We ran DFT-HSE06 on the (1 0 0) facet of Mg2NiTa2O8 (C2/c) (top layer a half layer of Ni, then O, from the bulk band edges) and found that its surface ionization energy is 6.80 eV.
When a free-standing 2D crystal of LuSbI6 (C2) (thickness 1 layer) is calculated with rVV10, the surface ionization energy is 6.34 eV.
We ran DFT-r2SCAN on the (11-20) facet of ZnAlAsS (R3m) (t_film = 5.9 Å) and found that its surface ionization energy is 5.80 eV.
We ran DFT (LDA) on a free-standing 2D crystal of NbSe2IBr (P-1) (2 layers thick) and found that its surface ionization energy is 5.35 eV.
We ran DFT-r2SCAN on the (101) surface of Al2Sn(BO3)2F2 (I41/amd) and found that its surface ionization energy is 6.89 eV.
We ran DFT-HSE06 on the (10-11) facet of C40 tungsten disilicide (top layer a half layer of Si, then Si, from the bulk band edges) and found that its surface ionization energy is 4.34 eV.
When the (111) surface of rock-salt CrN (Fm-3m) (ending in half a plane of Cr over N, from the bulk band edges) is calculated with DFT-HSE06, the surface ionization energy is 4.10 eV.
We ran DFT-r2SCAN on the (01-11) facet of Li3LaAs2 (P-3m1) (top layer a half layer of Li, then Li and As, from the bulk band edges) and found that its surface ionization energy is 3.47 eV.
We ran DFT-HSE06 on the (1 1 0) facet of CaTiF5 (C2/c) (top layer F, then F and Ca, from the bulk band edges) and found that its surface ionization energy is 5.74 eV.